First-principles data

| compound | symmetry | method | result |
|---|---|---|---|
| Si<sub>7</sub>As<sub>5</sub> | No. 10 | r2SCAN meta-GGA | volume of the unit cell 1147 Å³; number of formula units Z 4 |
| ordered BaTe<sub>0.75</sub>Se<sub>0.25</sub> | No. 229 | r2SCAN meta-GGA | volume of the conventional unit cell (16 atoms) 585.6 Å³ |